Calculated properties

## PbMg₂N₂ in No. 164, with the lattice vectors of CaMg₂N₂
PBEsol results
theoretical E_g: 0.00 eV

## GaAlAsP in No. 8
HSE06 results
remark: doubtful: it includes the strain energy of another functional's geometry
E_mix (ref. GaAlAs₂ and GaAlP₂, both Cm): 2.320 meV/atom

## CsRbAu₂O₂ in No. 71
r2SCAN results
density: 6.96 g cm⁻³
energy above the lowest-energy combination of other phases: 7 meV/atom
E_coh: 3.26 eV/atom

## Ba₂Ga₆Se₁₁ in No. 1
r2SCAN+rVV10 results
density: 5.14 g cm⁻³
energy above the lowest-energy combination of other phases: 28 meV/atom
E_coh: 3.85 eV/atom

## Mo₂NbCN₂ in No. 107
r2SCAN results
theoretical E_g: 0.00 eV

## RbB₂F₇ in No. 5
r2SCAN+rVV10 results
lowest zone-centre optical mode frequency: -36 cm^-1
maximum phonon frequency ω_max at Γ (with NAC): 1309 cm^-1

## ordered Hf₀.₇Ti₀.₃O₂ in No. 13
HSE06 results
theoretical direct gap E_g^dir: 5.17 eV
density: 8.24 g cm⁻³
energy above the lowest-energy combination of other phases: 26 meV/atom

## W2Al3 in I4/mmm
r2SCAN results
lowest optical phonon frequency at Γ (imaginary shown as negative): 112.2 cm^-1

## TaSiN₂ in No. 156
PBEsol results
remark: without LO-TO splitting
highest optical phonon frequency at Γ: 940 cm^-1

## Bi2TaO5Br in C2/m
r2SCANh results
theoretical direct gap E_g^dir: 3.02 eV
density: 6.94 g cm⁻³
energy above the lowest-energy combination of other phases: 195 meV/atom

## Pt₂BeAl₂ in No. 164
r2SCAN results
density: 10.23 g cm⁻³
energy above the lowest-energy combination of other phases: 55 meV/atom
E_coh: 5.37 eV/atom
electronic density of states at the Fermi level N(E_F): 0.27 per eV per atom

## manganese orthotitanate in No. 160
r2SCAN+U results
density: 4.49 g cm⁻³
energy above the lowest-energy combination of other phases: 68 meV/atom
measured: Mn2TiO4 (β, cubic spinel, Fd-3m): density 4.49 g/cm³ (X-ray density)

## Sr₂ZrSnO₆ in No. 225
r2SCAN results
theoretical E_g: 4.98 eV

## CaH(BH₄) in No. 156
HSE06 results
theoretical direct gap E_g^dir: 5.31 eV

## NbTeBr₃ in No. 13
HSE06 results
theoretical E_g: 1.54 eV

## W₂MoO₉ in No. 65
PET-MAD-S 1.6 (machine-learned potential) results
lowest optical phonon frequency at Γ (imaginary shown as negative): -354.5 cm^-1

## Ca₇Fe₂O₁₀ in No. 166
r2SCAN+U+rVV10 results
density: 3.66 g cm⁻³
energy above the lowest-energy combination of other phases: 34 meV/atom

## ZrSnSe₄ in No. 10, Bi_Sn, substituted fraction x = 1/4
r2SCAN results
remark: doubtful: it includes the strain energy of another functional's geometry
substitutional energy: 0.39 eV

## ordered ZnS₀.₅Te₀.₅ in No. 160, under biaxial strain of +2.25% in the (0001) plane
PBE results
volume per atom: 25.2 Å³/atom

## ordered Hf₀.₅Zr₀.₅N in No. 194, non-spin-polarized
r2SCAN results
density: 10.40 g cm⁻³
E_coh: 7.38 eV/atom
electronic density of states at the Fermi level N(E_F): 0.06 per eV per atom

## SnMoO₅ in No. 2
r2SCAN results
volume per atom: 11.9 Å³/atom

## Sc₂GaN₃ in No. 139, with the lattice vectors of Sc₂AlN₃
PBEsol results
remark: doubtful: the gap is so narrow that the bands may be inverted
m_e*: 0.22 mₑ

## ordered Ga₀.₅Al₀.₅As in No. 122, with the lattice vectors of GaAlP₂
HSE06@PBE results
theoretical E_g: 1.85 eV

## rubidium hexafluorotantalate in No. 148
r2SCAN results
ε_s: 6.0